Calculated properties

LaPd4Sn12 (Im-3)
functional: PBEsol
conventional cell volume (Z = 2): 823.5 Å³
volume per atom: 24.22 Å³

Cd2O8STe (P-4m2)
functional: PET-OMAD-S+D3(BJ) (machine-learned potential)
conventional cell volume (Z = 1): 326.7 Å³